According to GGA-PBE, monoclinic ZrMo₂IrSi₄ (space group #6) has a total spin moment of 0.48 μB/formula unit.
At the r²SCAN level, PbF2 (space group Fm-3m) shows a total spin moment of 0.00 μB/formula unit.
At the vdW-DF3-opt2 level, La3Te2I2 (space group R-3m) shows a total spin moment of 0.00 μB/formula unit.
According to r²SCAN, trigonal KNb₁₂C₆O₆ (space group #162) has a total spin moment of 0.00 μB/formula unit.
According to LDA, tetragonal PtNi₅ (space group #123) has a total spin moment of 3.34 μB/formula unit.
At the GGA-PBE level, L12 Pd₃Fe (space group #221) shows a total spin moment of 4.32 μB/formula unit.
According to rVV10, cubic Fe₇Co (space group #225) (remark: another spin order may be lower) has a total spin moment of 19.50 μB/formula unit.
According to r²SCANh, monoclinic ferrous perrhenate (space group #12) has a total spin moment of 4.00 μB/formula unit.
According to r²SCAN, NiCo2O4 (space group Imma) (remark: other calculations of this phase find no net moment) has a total spin moment of 4.00 μB/formula unit.
According to HSE, trigonal SrVZnF₆ (space group #149) has a total spin moment of 3.00 μB/formula unit.
At the r²SCAN level, tetragonal MnNi₆Hg (space group #123) (remark: another spin order may be lower) shows a total spin moment of 6.94 μB/formula unit.
According to r²SCAN, rhombohedral Gd₄Ag₁₅In₅ (space group #160) has a total spin moment of 29.69 μB/formula unit.
At the LDA level, CrZn3Ir5 (space group Imm2) (remark: another spin order may be lower) shows a total spin moment of 0.91 μB/formula unit.
According to optB88-vdW, orthorhombic dicalcium ruthenate (space group #64) has a total spin moment of 1.37 μB/formula unit.
According to TM, tetragonal Ti₂AgAu₃Ga₂ (space group #99) (remark: another spin order may be lower) has a total spin moment of 1.82 μB/formula unit.
At the LDA level, Mn3Se4 (space group Fd-3m) (remark: not the ground state; doubtful: the result may owe much to the strain of another method's geometry) shows a total spin moment of 12.99 μB/formula unit.